Within r²SCAN+U+rVV10, NiMn5Cl12 [C2/m] is found to have a T$_{CW}$ of -0.69 K.
Rb2Mn3O4 [C2/c] was studied in r²SCAN, where its T$_{CW}$ equals -961 K.
Within r²SCAN, tetragonal NaGdMo$_2$O$_8$ [I$\bar{4}$] is found to have a T$_{CW}$ of -0.46 K.
hexagonal MnMoS$_4$ [P$\bar{6}$m2] was studied in r²SCAN, where its T$_{CW}$ equals -1190 K.
orthorhombic Cu$_2$O$_3$ [Cmmm] was studied in r²SCAN, where its T$_{CW}$ equals 296 K.
orthorhombic Mg$_2$Co$_5$B$_4$ [Fmmm] was studied in r²SCAN, where its T$_{CW}$ equals 136 K.
monoclinic Na$_2$V(CO$_3$)(PO$_4$) [P2$_1$] was studied in r²SCAN+U, where its T$_{CW}$ equals 1.3 K.
monoclinic TcBr$_3$Cl [Cc] was studied in r²SCAN+rVV10, where its T$_{CW}$ equals -48 K.
trigonal ZnPtIrO$_6$ [P$\bar{3}$1c] was studied in r²SCAN, where its T$_{CW}$ equals -153 K.
Within r²SCAN+U+rVV10, triclinic V$_2$Te$_2$O$_7$F$_2$ [P$\bar{1}$] is found to have a T$_{CW}$ of 6.3 K.
Within r²SCAN+U, trigonal ZnCoF$_6$ [P$\bar{3}$1c] is found to have a T$_{CW}$ of -8.8 K.
Within r²SCAN+U, pyrochlore FeF$_3$ is found to have a T$_{CW}$ of -492 K. Experiment gives FeF3 (R-3c) a Curie-Weiss temperature of -610 K (crystalline).